Simulation summary

r²SCAN gives Eu2GeMoO8 [I-4] an E_above_hull of 0.0 meV atom⁻¹, a cohesive energy E_c of 5.65 eV/atom and a D_calc of 6.66 g/cc.

r²SCAN+rVV10 predicts that C18H15IO2S [P21] has an E_above_hull of 175 meV atom⁻¹, a cohesive energy E_c of 5.07 eV/atom, a D_calc of 1.81 g/cc and a formation energy E_f calculated with spin–orbit coupling (SOC) of -0.097 eV/atom.

r²SCAN predicts that NaCuMnSe2 [P3m1] has an E_above_hull of 12 meV atom⁻¹, a cohesive energy E_c of 3.50 eV/atom and a D_calc of 4.79 g/cc.

r²SCAN+rVV10 gives C14H16O3 [P21/m] an E_above_hull of 194 meV atom⁻¹, a cohesive energy E_c of 4.86 eV/atom and a D_calc of 1.36 g/cc.

In experiments on OsAsSe (P21/c), the density is 10.77 g/cm³ (arsenopyrite type, 298 K, X-ray density). r²SCAN gives OsAsSe [P21/c] an E_above_hull of 23 meV atom⁻¹, a cohesive energy E_c of 4.80 eV/atom, a D_calc of 10.68 g/cc and a formation energy E_f calculated with spin–orbit coupling (SOC) of -0.283 eV/atom.

r²SCAN+U gives Rb2FeNpO6 [Fm-3m] an E_above_hull of 103 meV atom⁻¹, a D_calc of 6.71 g/cc and a formation energy E_f calculated with spin–orbit coupling (SOC) of -2.317 eV/atom.

r²SCAN+rVV10 gives TiSnF6 [P2/c] an E_above_hull of 31 meV atom⁻¹, a cohesive energy E_c of 4.92 eV/atom, a D_calc of 3.79 g/cc and a formation energy E_f calculated with spin–orbit coupling (SOC) of -3.205 eV/atom.

r²SCAN+rVV10 predicts that Na3Dy2YTe6 [C2/m] (remark: 4f levels left out) has an E_above_hull of 0.0 meV atom⁻¹, a D_calc of 5.58 g/cc and a formation energy E_f calculated with spin–orbit coupling (SOC) of -1.558 eV/atom.